Calculated properties

With a dielectric-dependent hybrid + SOC, we obtain for the interface of β-Ga2O3 with β-Al1.25In0.25Ga0.5O3, strained to β-Al0.25Ga1.75O3 (010) a CBO (β-Al1.25In0.25Ga0.5O3 relative to β-Ga2O3) of 0.746 eV, a calculated band gap E_g of β-Ga2O3 of 5.107 eV and a calculated band gap E_g of β-Al1.25In0.25Ga0.5O3 of 5.965 eV.
With HSE06 + SOC, we obtain for the interface of In0.625Al0.375As0.875P0.125 with InAlAs (In fraction 0.375), strained to InP (001) a CBO (In0.375Al0.625As relative to In0.625Al0.375As0.875P0.125) of 0.299 eV, a VBO (In0.625Al0.375As0.875P0.125 relative to In0.375Al0.625As) of 0.0529 eV, a calculated band gap E_g of In0.625Al0.375As0.875P0.125 of 1.26 eV and a calculated band gap E_g of In0.375Al0.625As of 1.61 eV.
With HSE06 + SOC, we obtain for InAs/In0.8125Al0.125Ga0.0625As on GaP0.1875Sb0.8125(001) a CBO (In0.8125Al0.125Ga0.0625As relative to InAs) of 0.175 eV, a VBO (InAs relative to In0.8125Al0.125Ga0.0625As) of 0.119 eV, a calculated band gap E_g of InAs of 0.315 eV and a calculated band gap E_g of In0.8125Al0.125Ga0.0625As of 0.609 eV.
Calculations on the interface of InGaAs (In fraction 0.625) with InAsP (P fraction 0.9375), strained to InP (001) with HSE06 + SOC yield a CBO (InAs0.0625P0.9375 relative to In0.625Ga0.375As) of 0.348 eV, a VBO (In0.625Ga0.375As relative to InAs0.0625P0.9375) of 0.425 eV, a calculated band gap E_g of In0.625Ga0.375As of 0.536 eV and a calculated band gap E_g of InAs0.0625P0.9375 of 1.309 eV.
Calculations on the interface of β-(Al0.75Ga0.25)2O3 with β-Ga2O3, strained to β-AlGaO3 (010) with a dielectric-dependent hybrid + SOC yield a CBO (β-Ga2O3 relative to β-(Al0.75Ga0.25)2O3) of -1.549 eV, a calculated band gap E_g of β-(Al0.75Ga0.25)2O3 of 6.927 eV and a calculated band gap E_g of β-Ga2O3 of 5.234 eV.
With HSE06 + SOC, we obtain for the interface of InAsP (P fraction 0.8125) with In0.4375Al0.5Ga0.0625As, strained to InP (001) a CBO (In0.4375Al0.5Ga0.0625As relative to InAs0.1875P0.8125) of 0.305 eV, a VBO (InAs0.1875P0.8125 relative to In0.4375Al0.5Ga0.0625As) of -0.076 eV, a calculated band gap E_g of InAs0.1875P0.8125 of 1.166 eV and a calculated band gap E_g of In0.4375Al0.5Ga0.0625As of 1.396 eV.
With HSE06 + SOC, we obtain for the interface of InGaP (In fraction 0.8125) with InGaAs (In fraction 0.75), strained to InP (001) a CBO (In0.75Ga0.25As relative to In0.8125Ga0.1875P) of -0.484 eV, a VBO (In0.8125Ga0.1875P relative to In0.75Ga0.25As) of -0.436 eV, a calculated band gap E_g of In0.8125Ga0.1875P of 1.368 eV and a calculated band gap E_g of In0.75Ga0.25As of 0.448 eV.
With HSE06 + SOC, we obtain for the interface of ZnCdSe (Zn fraction 0.4375) with Hg0.5625Cd0.4375S0.875Se0.125, strained to InP (001) a CBO (Hg0.5625Cd0.4375S0.875Se0.125 relative to Zn0.4375Cd0.5625Se) of -0.809 eV, a VBO (Zn0.4375Cd0.5625Se relative to Hg0.5625Cd0.4375S0.875Se0.125) of 0.0877 eV, a calculated band gap E_g of Zn0.4375Cd0.5625Se of 1.68 eV and a calculated band gap E_g of Hg0.5625Cd0.4375S0.875Se0.125 of 0.964 eV.